{"formula": "K2PdSe2", "sg": "Cmc21, no. 36", "case": "fixed K2PdS2 cell", "xc": "GGA-PBEsol", "lowest ω_opt(Γ) (< 0 if imaginary) [cm⁻¹]": 21.35, "mean high-frequency relative permittivity": 6.554, "long-wavelength index of refraction (isotropic average)": 2.560}